At the DSH level, monoclinic C₆H₁₁F₆N₂P (P2₁/c) (at a pressure of 2 GPa) shows a calculated E_g^dir of 8.282 eV.
At the rVV10 level, C4H5I3O3 (P-1) (at 6 GPa) shows a mean atomic volume of 12.5 Å³ per atom.
At the r2SCAN with HSE06 band edges level, Sm on Zn's site in ZnWO4 (P2/c) (in the growth that favours it most) (remark: further charges may be stable) shows a defect formation energy ΔH_D,q (q = +1, E_F = E_V) of -2.53 eV and a defect formation energy ΔH_D,q (q = 0, E_F = E_V) of 1.38 eV.
At the DFT (PBEsol) level, trigonal Zn₆SeS₅ (P31m) shows a ΔE_f of -0.78 eV per atom.
According to r2SCAN meta-GGA, tetragonal Ni₃Cu (P4/mmm) has a number of 3d electrons per nickel atom in filled states of 8.8, an occupied Ni 3d band center relative to the Fermi level of -2.17 eV, a number of 3d electrons per copper atom in filled states of 9.8 and an occupied Cu 3d band center relative to the Fermi level of -2.97 eV.
At the r2SCAN + spin-orbit coupling level, holes in Ag2Al2TeS3 (C2) shows a Seebeck coefficient α for a doping density of 1e+18/cm³ at 900 K of 814 μV/K, a Seebeck coefficient α for a doping density of 1e+19/cm³ at 900 K of 615 μV/K, a Seebeck coefficient α for a doping density of 1e+20/cm³ at 900 K of 417 μV/K and a Seebeck coefficient α for a doping density of 1e+21/cm³ at 900 K of 218 μV/K.
At the r2SCAN meta-GGA level, hexagonal ZrTaGaC (P6̄m2) shows a DOS at E_F of 0.34 per eV per atom.
At the r2SCAN meta-GGA level, orthorhombic Sc₃Pd₄P₄ (Immm) shows a ΔE_f of -1.09 eV per atom.
At the r2SCAN meta-GGA level, orthorhombic KLiGeO₃ (Cmcm) shows a shortest Ge–O bond length of 1.73 Å, a shortest Li–O bond length of 1.92 Å and a shortest K–O bond length of 2.66 Å.
At the r2SCAN meta-GGA level, hexagonal Ca₃La₃(BO₃)₅ (P6₃mc) shows a r2SCAN band gap before spin-orbit correction of 4.98 eV.
At the r2SCAN meta-GGA level, Sc2MgC (R-3m) shows a C_abs/V of a small sphere in water (400–700 nm) of 25 μm²/μm³ and a C_abs/V of a small sphere in water (700–1350 nm) of 7.6 μm²/μm³.
According to r2SCAN meta-GGA, Y7Al (Fm-3m) has a real part of the relative permittivity at 633 nm of -8.7 and an imaginary part of the dielectric function at 633 nm of 12.
At the r2SCAN meta-GGA level, CaTi2O5 (Pmmn) (at 600 K) shows a phonon thermal conductivity of 3.4 W/mK, an isotope-pure lattice thermal conductivity (LTC) of 3.4 W/mK, a lattice thermal conductivity κ_L for 100 nm grains of 3.1 W/mK, a lattice contribution to the thermal diffusivity of 1.1 mm²/s, an isochoric heat capacity per unit volume of 2.96 MJ/(m³ K) and a heat-capacity-weighted anharmonic linewidth (% of frequency) of 4.1.
At the r2SCAN meta-GGA level, tetragonal ScNi₂Cu (P4/mmm) shows a spectral reflectance R(λ) at 450 nm of 57 %, a spectral reflectance R(λ) at 550 nm of 64 %, a spectral reflectance R(λ) at 633 nm of 64 % and a spectral reflectance R(λ) at 650 nm of 64 %.
According to r2SCAN meta-GGA, the cubic La₁₂Ni₆Zn(211) surface (Im3̄) (spin-unpolarized) has a surface energy per unit area of 0.86 J m-2.
According to PBEsol+SOC, tetragonal RhCo₂Sn (P4/mmm) has a calculated VBM–CBM gap of 0.00 eV.
At the r2SCAN+rVV10 level, the triclinic CuSeO₄·5H₂O(011) surface (P1̄) (top layer O (out of OH₂), then 2 H (out of OH₂) and H) shows a surface energy per unit area of 0.34 J m-2.
At the r2SCAN meta-GGA level, orthorhombic ordered PtHg₀.₂₅Zn₀.₇₅ (Pmmm) shows a mean atomic volume of 15.1 Å³ per atom.
At the r2SCAN+rVV10 level, Gd(NO3)(OH)2 (P21) shows an average Bader charge of Gd of 2.25 e, an average Bader charge of N of 0.91 e, an average Bader charge of H of 0.60 e and an average Bader charge of O of -0.87 e.
According to r2SCAN meta-GGA, cubic Mg₂RhPd (Fm3̄m) has a C_abs/V of a small sphere in water (400–700 nm) of 21 μm²/μm³ and a C_abs/V of a small sphere in water (700–1350 nm) of 5.4 μm²/μm³.
According to r2SCAN+rVV10, orthorhombic ErBiS₃ (Pnma) has a mass per unit volume of 6.44 g cm⁻³ and an E_hull (compound itself excluded from the hull) of 28 meV per atom.
At the HSE06 hybrid DFT level, interstitial Be in orthorhombic CdBe₂Se₃ (Fdd2) (remark: further charges may be stable) shows an E(+2/0) - E_VBM of 2.44 eV, an E_CBM - E(+2/0) of 0.90 eV, an E(0/-1) - E_VBM of 2.67 eV, an E_CBM - E(0/-1) of 0.67 eV, an E(-1/-2) - E_VBM of 2.68 eV and an E_CBM - E(-1/-2) of 0.66 eV.
At the r2SCAN meta-GGA level, the orthorhombic Ca₃InN₃(001) surface (Cmcm) (film 10.0 angstroms in thickness) shows a surface energy per unit area of 0.68 J m-2.
At the r2SCAN meta-GGA level, LiSrGaN2 (C2/m) shows an isochoric specific heat capacity (298 K) of 0.508 J g⁻¹ K⁻¹.
At the r2SCAN+rVV10 level, orthorhombic Ag₂SnSe₂S (Cmc2₁) shows a shortest Sn–S bond length of 2.49 Å, a shortest Sn–Se bond length of 2.49 Å and a shortest Ag–S bond length of 2.53 Å.
At the r2SCAN meta-GGA level, AuIn2 (Fm-3m) shows a bulk modulus of 67 GPa.
At the r2SCAN meta-GGA level, La5RhAu2N (Cmc21) shows an asymmetry parameter of the electric field gradient at Rh of 1, a V_zz at the N nucleus of 1.26 ×10²¹ V/m², an asymmetry parameter of the electric field gradient at N of 0.48, an unsigned quadrupole coupling constant (QCC) of N of 0.621 MHz and a highest-frequency N NQR line of 0.539 MHz.
According to r2SCAN meta-GGA, tetragonal TiPdCuAu (I4̄m2) has a ΔE_f of -0.39 eV per atom.
According to r2SCAN meta-GGA, monoclinic LiEuAsS₃ (P2₁/c) has a ΔE_f of -1.29 eV per atom.
At the DFT (PBEsol) level, cubic VFe₃ (Pm3̄m) (+1% axial strain in the [111] direction) (remark: doubtful) shows a lowest optical phonon frequency at Γ (imaginary shown as negative) of 214.9 cm-1.
According to r2SCAN+rVV10, In3SbS6 (P21/m) has an n-type DOS effective mass of 1.4 m₀, an effective density of states in the conduction band at 300 K of 4e+19 per cm³, an energy difference between the first and second conduction bands of 0.00 eV, a hole mass of 2.1 m₀, a m*_DOS,h of 3.3 m₀ and an effective valence band density of states (300 K) of 1.5e+20 per cm³.
At the SevenNet-0 (machine-learned potential) level, orthorhombic Ag₂Ge₄O₉ (Pca2₁) shows a mean atomic volume of 12.9 Å³ per atom.